Simulation summary

| formula | space group | functional | unit cell volume [Å³] | number of atoms in the cell |
|---|---|---|---|---|
| orthorhombic Ru-Pt-Ga compound Ru5PtGa6 | Immm | DFT-r2SCAN | 326.6 | 24 |